We ran DFT (PBEsol) on a fluorine-for-oxygen substitution (F$_{\mathrm{O}}$) (next to 2 Cu and 1 V) in MgCu$_{2}$V$_{2}$O$_{8}$ [C2/m, no. 12] (1 of 16 replaced) (remark: not the ground state) and found that its lattice parameter along the a axis is 10.03 angstrom, its lattice constant b is 5.666 angstrom, its unit cell dimension c is 6.044 angstrom, its ⟨d⟩ from the doped site to its 3 NNs is 1.981 angstrom and its change in cell volume per atom is 0.126 %.

When Cm$_{4}$SiS$_{3}$ [I4/mmm, no. 139] is calculated with r2SCAN meta-GGA, the total magnetization is 0.00 μB per formula unit.

When CSe2 [P42/mnm] (at 2 GPa) is calculated with HSE06+D3, the lattice parameter along the a axis is 5.205 angstrom, the unit cell dimension c is 5.857 angstrom, the crystal density is 3.558 g cm⁻³, the nearest-neighbor distance averaged over all atoms is 1.681 angstrom and the mean first-shell distance at the Se site is 1.681 angstrom.

We ran r²SCAN+rVV10 on Y$_{4}$SnPSe$_{2}$ [P2/m, no. 10] and found that its N(E$_{F}$) is 0.25 per eV per atom.

We ran r2SCAN meta-GGA on Sr$_{2}$Pd$_{3}$O$_{8}$ [C2/m, no. 12] (absolute temperature 600 K) and found that its 100 × F$_{cubic}$/F$_{harmonic}$ at classical thermal displacements is 20, its percentage contribution of four-phonon processes to the scattering of heat-carrying phonons is 7 and its tunnelling contribution as a percentage of thermal conductivity is 5.

We ran r²SCAN+rVV10 on AgPtCl$_{6}$ [C2/c, no. 15] and found that its occupation n_4d per Ag atom is 9.6, its occupied Ag 4d band center relative to the Fermi level is -3.27 eV, its occupation n_5d per Pt atom is 8.0, its occupied Pt 5d band center relative to the Fermi level is -4.21 eV, its occupation n_3p per Cl atom is 5.3 and its occupied Cl 3p band center relative to the Fermi level is -2.77 eV.

We ran DFT (PBEsol) on Au$_{3}$AsTe$_{4}$ [I-42m, no. 121] ((001) plane strained biaxially by +2.25%) and found that its lowest zone-centre optic mode frequency (negative when imaginary) is 25.97 1/cm.

When a film of orthorhombic KO(010) on tetragonal SnO$_{2}$(110), lattice match 2 is calculated with r²SCAN+rVV10, the work of separation W$_{sep}$ is 0.714 J/m², the minimum interfacial distance is 2.74 angstrom and the interfacial dipole energy is -3.07 eV.

We ran r2SCAN meta-GGA on KAsO$_{3}$ [P2$_{1}$2$_{1}$2$_{1}$, no. 19] and found that its energy separation ΔE to the next valence band is 0.00 eV.

When Li$_{3}$CuNp$_{2}$S$_{6}$ [C2/m, no. 12] is calculated with HSE06 hybrid DFT, the computed direct band gap is 1.73 eV.

When C$_{26}$H$_{32}$Cd$_{2}$N$_{6}$O$_{12}$ [P-1, no. 2] is calculated with r²SCAN+rVV10, the hull distance is 146 meV atom⁻¹, the cohesive energy E$_{c}$ is 4.80 eV/atom and the crystal density is 1.97 g cm⁻³.

When TmCsTe$_{2}$ [R-3m, no. 166] (keeping the TmTlTe$_{2}$ lattice) is calculated with DFT (PBEsol), the average v$_{F}$ is 0.689 10⁵ m/s, the spin polarisation of the electronic states near the Fermi level is -83.90 % and the highest spin moment of any atom is 1.530 μ_B.

We ran SG4 on KCuS [P-6m2, no. 187] and found that its C$_{13}$ is 15.32 GPa, its C$_{33}$ is 60.97 GPa, its C$_{44}$ is 19.34 GPa, its isotropic Poisson ratio (VRH) is 0.247, its isotropic aggregate V$_{P}$ is 4.929 km s⁻¹ and its transverse wave speed c$_{T}$ in a polycrystalline solid is 2.857 km s⁻¹.

When CdC$_{2}$H$_{3}$PO$_{3}$·H$_{2}$O [Pmn2$_{1}$, no. 31] is calculated with r²SCAN+rVV10, the hull distance is 140 meV atom⁻¹, the cohesive energy E$_{c}$ is 4.34 eV/atom and the crystal density is 3.03 g cm⁻³.

When SrTi$_{2}$Nb$_{2}$O$_{6}$ [P4/mmm, no. 123] is calculated with r²SCAN+U (remark: metallic, and in good metals electrons carry most of the heat), the Pugh's ductility index (B/G) is 1.89, the longitudinal sound velocity is 7.61 km s⁻¹, the transverse elastic wave velocity v$_{t}$ is 4.24 km s⁻¹, the v$_{m}$ is 4.72 km s⁻¹, the Debye temperature T$_{D}$ is 610 K and the theoretical minimum κ$_{L}$ is 1.7 W m⁻¹ K⁻¹.

When a film of tetragonal InGaAs$_{2}$(001) [zincblende (100)] on tetragonal RbN$_{3}$(112) is calculated with r²SCAN+rVV10, the work of separation W$_{sep}$ is 0.47 J/m², the minimum interfacial distance is 2.17 angstrom and the interfacial dipole energy is 2.07 eV.

We ran r2SCAN meta-GGA on a tantalum-for-indium substitution (Ta$_{\mathrm{In}}$) (6-fold site) in Pt$_{2}$In$_{3}$ [P-3m1, no. 164] (1 of 18 replaced) and found that its density of states within about 0.4 eV of the Fermi energy is 0.287 states/eV per atom.

We ran MACE-MPA-0 (machine-learned potential) on CsK$_{4}$H$_{5}$ [C2/m, no. 12] ((001) plane strained biaxially by -1%) and found that its elastic strain energy is 0.579 meV atom⁻¹ and its average in-plane stress (tensile positive) is -0.385 GPa.

We ran r²SCAN with HSE06 band edges on Cu vacancy in Cu2GaBS4 [I-4] (site 2c at 0 0.5 0.25, in the growth that favours it most) and found that its formation energy for E$_{F}$ in the middle of the band gap is -0.54 eV.

When GaPO$_{3}$Se [P1, no. 1] is calculated with r2SCAN meta-GGA, the EFG V$_{zz}$ (Ga) is -5.17 ×10²¹ V/m², the EFG asymmetry parameter η at the Ga site is 0.57, the Ga NQCC (absolute value) is 21.4 MHz, the highest nuclear quadrupole resonance frequency of gallium is 11.3 MHz, the EFG V$_{zz}$ (P) is 1.05 ×10²¹ V/m² and the EFG asymmetry parameter η at the P site is 0.81.

We ran r2SCAN meta-GGA on Ni12Pt3Al [P4/mmm] and found that its total DOS at the Fermi energy calculated with SOC is 1.13 per eV per atom and its cohesion energy calculated with SO coupling is 4.77 eV/atom.

We ran r²SCAN+rVV10 on C11H7N [P21] and found that its EFG V$_{zz}$ (N) is -8.03 ×10²¹ V/m², its EFG asymmetry parameter η at the N site is 0.17, its N NQCC (absolute value) is 3.97 MHz and its highest nuclear quadrupole resonance frequency of nitrogen is 3.14 MHz.

When NpFe$_{4}$P$_{12}$ [Im-3, no. 204] is calculated with r2SCAN meta-GGA, the Np local moment is 3.19 μ_B and the Fe local moment is -0.11 μ_B.

We ran r2SCAN meta-GGA on SrRuGa$_{2}$ [R-3m, no. 166] and found that its C11 is 169 GPa, its C12 is 73.5 GPa, its C13 is 29.5 GPa, its C33 is 105 GPa, its C44 is 27.9 GPa and its C14 is 20.2 GPa.

We ran r2SCAN meta-GGA on V$_{3}$C$_{2}$ [Cmcm, no. 63] and found that its occupation n_3d per V atom is 3.9, its occupied V 3d band center relative to the Fermi level is -2.80 eV, its occupation n_2p per C atom is 3.4 and its occupied C 2p band center relative to the Fermi level is -4.56 eV.

We ran PBEsol+DMFT at 600 K with a fixed double counting, paramagnetic on FeCo$_{6}$ [C2/m, no. 12] and found that its DMFT spectral gap in the paramagnetic state is 0.0 eV, its largest equal-time local moment ⟨m_z²⟩^(1/2) from dynamical mean-field theory (DMFT) is 2.63 μ_B and its largest long-time local moment (z component, paramagnetic DMFT) is 2.30 μ_B.

We ran HSE06 hybrid DFT on NaCaMnBr$_{5}$ [C2/c, no. 15] and found that its maximum absolute site-projected moment within Mn spheres is 4.43 μ_B.

When amorphous As10Se90 is calculated with r²SCAN+rVV10 (remark: a learned potential made the glass), the mass per unit volume is 4.225 g cm⁻³, the modulus of elasticity is 12.438 GPa, the mean coordination number (MCN) is 2.103, the average bond length is 2.377 angstrom and the formation energy E$_{f}$ is 0.062 eV/atom.

When RaFeOsO$_{6}$ [P312, no. 149] is calculated with r²SCAN+U, the m$_{h}$* (ab plane) is 6.1 mₑ.

When ScAsTe [Pnma, no. 62] is calculated with r²SCAN+rVV10, the G-modulus is 50 GPa and the modulus of elasticity is 124 GPa.

We ran r2SCAN meta-GGA on KHfSb [P4/nmm, no. 129] and found that its volume per atom is 31 A^3/atom.

When a (10-10)-oriented surface of Y$_{2}$Pt$_{4}$InGa [P-3m1, no. 164] (11.5 Å thick film) is calculated with DFT (PBEsol), the density of states within about 0.2 eV of the Fermi energy is 0.497 states/eV per atom.